First-principles data

Q: What does r2SCAN with HSE06 band edges give for Hf_i in Hf2ON2 in #1 (remark: further charges may be stable)?
A: The transition level above valence band (+4/+3) is 1.66 eV, the transition level below conduction band (+4/+3) is 1.49 eV, the transition level above valence band (+3/+2) is 1.93 eV, the transition level below conduction band (+3/+2) is 1.23 eV, the transition level above valence band (+2/+1) is 2.62 eV and the transition level below conduction band (+2/+1) is 0.53 eV.

Q: What does r2SCAN+rVV10 give for MgHg4Te5 in I-4?
A: The mean surface energy of the equilibrium shape is 0.28 J/m², the share of the equilibrium shape on its main form of face is 52 %, the flatness of the equilibrium shape is 1, the elongation of the equilibrium shape is 1.21, the sphericity of the equilibrium shape is 0.91 and the formation energy of a 5 nm particle is -0.245 eV per atom.

Q: What does the study of a defect (r2SCAN+rVV10, against HSE06's band edges) give for Hg_i in wurtzite InP in #186?
A: The defect's formation energy in mid-gap, under the growth that favours it is 2.38 eV and the interstitial's formation energy in mid-gap, from its element is 2.38 eV.

Task: estimate the r2SCAN meta-GGA result for Sc2MnGaC in #123.
Answer: bulk modulus 109 GPa

Q: What does r2SCAN+U give for BaMgNiF6 in #163?
A: The formation energy is -3.44 eV per atom.

Task: estimate the r2SCAN meta-GGA result for LaYNiRh in #38.
Answer: volume 21.8 Å³ per atom

Q: What does r2SCAN meta-GGA give for F on C's site next to Ti on Si's site in 4H-SiC in P63mc?
A: The binding energy (positive if they attract) (F_C(+3) + Ti_Si(0) → F_C–Ti_Si(+3)) is 0.76 eV, the binding energy (positive if they attract) (F_C(+1) + Ti_Si(0) → F_C–Ti_Si(+1)) is 0.92 eV, the binding energy (positive if they attract) (F_C(0) + Ti_Si(0) → F_C–Ti_Si(0)) is 1.70 eV and the binding energy (positive if they attract) (F_C(0) + Ti_Si(-1) → F_C–Ti_Si(-1)) is 2.25 eV.

Q: What does r2SCAN+D3(BJ) give for TaSe2 in #42 (biaxially strained by -1% in the (010) plane)?
A: The longest distance from Se to its first shell of neighbours is 2.584 Å and the strain normal to the (010) plane is 0.248 %.